ScZr4 [Imma] | r2SCAN meta-GGA | energy above the convex hull 50 meV/atom | cohesive energy (E_coh) 5.33 eV per atom | D(EF) 0.86 per eV per atom | unrenormalized Sommerfeld coefficient γ0 10.10 mJ/(mol K²) | volumetric mass density 5.82 g/cm^3
NZnZr2 [Cmcm] | r2SCAN meta-GGA | energy above the convex hull 27 meV/atom | cohesive energy (E_coh) 5.56 eV per atom | D(EF) 0.48 per eV per atom | unrenormalized Sommerfeld coefficient γ0 4.52 mJ/(mol K²) | volumetric mass density 6.97 g/cm^3
NiPdPtTi [I-4m2] | r2SCAN meta-GGA | energy above the convex hull 87 meV/atom | cohesive energy (E_coh) 5.41 eV per atom | D(EF) 0.56 per eV per atom | unrenormalized Sommerfeld coefficient γ0 5.32 mJ/(mol K²) | volumetric mass density 12.2 g/cm^3 | formation energy E_f calculated with spin–orbit coupling (SOC) -0.626 eV per atom
NNbPtTi2 [P4/mmm] | r2SCAN meta-GGA | energy above the convex hull 90 meV/atom | cohesive energy (E_coh) 6.40 eV per atom | D(EF) 0.57 per eV per atom | unrenormalized Sommerfeld coefficient γ0 6.70 mJ/(mol K²) | volumetric mass density 9.39 g/cm^3 | formation energy E_f calculated with spin–orbit coupling (SOC) -1.143 eV per atom
Y2Rh5B2Sb [P4/mbm] | r2SCAN meta-GGA | energy above the convex hull 11 meV/atom | cohesive energy (E_coh) 5.88 eV per atom | D(EF) 0.28 per eV per atom | unrenormalized Sommerfeld coefficient γ0 6.5 mJ/(mol K²) | volumetric mass density 9.35 g/cm^3 | formation energy E_f calculated with spin–orbit coupling (SOC) -0.836 eV per atom
LaZn2AlSi [Imm2] | r2SCAN meta-GGA | energy above the convex hull 3 meV/atom | cohesive energy (E_coh) 3.53 eV per atom | D(EF) 0.24 per eV per atom | unrenormalized Sommerfeld coefficient γ0 2.85 mJ/(mol K²) | volumetric mass density 5.66 g/cm^3
LaMg10Pd2 [Fmmm] | r2SCAN meta-GGA | energy above the convex hull 39 meV/atom | cohesive energy (E_coh) 2.52 eV per atom | D(EF) 0.49 per eV per atom | unrenormalized Sommerfeld coefficient γ0 15.1 mJ/(mol K²) | volumetric mass density 3.47 g/cm^3
NbTa3W2 [P4/mmm] | r2SCAN meta-GGA | energy above the convex hull 13 meV/atom | cohesive energy (E_coh) 7.77 eV per atom | D(EF) 0.95 per eV per atom | unrenormalized Sommerfeld coefficient γ0 13.44 mJ/(mol K²) | volumetric mass density 16.13 g/cm^3 | formation energy E_f calculated with spin–orbit coupling (SOC) -0.061 eV per atom
F8GdNa2Sr [I-4m2] | r2SCAN meta-GGA | energy above the convex hull 67 meV/atom | cohesive energy (E_coh) 4.72 eV per atom | D(EF) 0.63 per eV per atom | unrenormalized Sommerfeld coefficient γ0 17.8 mJ/(mol K²) | volumetric mass density 4.32 g/cm^3
HfTa2Cr8Al [P3m1] | r2SCAN meta-GGA | energy above the convex hull 179 meV/atom | cohesive energy (E_coh) 4.39 eV per atom | D(EF) 0.62 per eV per atom | unrenormalized Sommerfeld coefficient γ0 17.6 mJ/(mol K²) | volumetric mass density 9.98 g/cm^3 | formation energy E_f calculated with spin–orbit coupling (SOC) 0.090 eV per atom
Zr5Si3S [P63/mcm] | r2SCAN meta-GGA | energy above the convex hull 32 meV/atom | cohesive energy (E_coh) 6.16 eV per atom | D(EF) 0.34 per eV per atom | unrenormalized Sommerfeld coefficient γ0 7.20 mJ/(mol K²) | volumetric mass density 5.78 g/cm^3
InScZr4 [Cmmm] | r2SCAN meta-GGA | energy above the convex hull 35 meV/atom | cohesive energy (E_coh) 5.05 eV per atom | D(EF) 0.97 per eV per atom | unrenormalized Sommerfeld coefficient γ0 13.80 mJ/(mol K²) | volumetric mass density 6.31 g/cm^3